Computed values

beta-NaFeO2-type magnesium silicon nitride was studied in PET-OMat-S (machine-learned potential), where its volume of the unit cell equals 173.7 Å³ and its number of atoms in the cell equals 16.

monoclinic Al4YLa3S12 (Pm) was studied in GGA-PBEsol, where its conventional cell volume equals 395.1 Å³ and its number of atoms in the cell equals 20.

Within HSEsol, stetindite (cerium(IV) silicate) is found to have a unit cell volume of 294.5 Å³ and a number of formula units Z of 4.

Within r2SCAN+rVV10, hexagonal OsBa3N3 (P6_3/m) is found to have a volume of the conventional unit cell of 320.5 Å³, a number of atoms in the cell of 14 and a volume per atom of 22.89 Å³.

A15 trivanadium silicide was studied in r2SCAN+rVV10, where its unit cell volume (Z = 2) equals 101.7 Å³.

orthorhombic Zn2BaO3 (Immm) was studied in r2SCAN+D3(BJ)-ATM, where its conventional cell volume (Z = 2) equals 158.0 Å³.

Within HSE, rhombohedral Sn3Ni2Cu4Sb3 (R32) is found to have a conventional cell volume (hexagonal axes) of 657.8 Å³ and a number of formula units Z of 3.

cubic perovskite MoCaO3 was studied in r²SCAN, where its unit cell volume equals 61.25 Å³ and its number of formula units Z equals 1.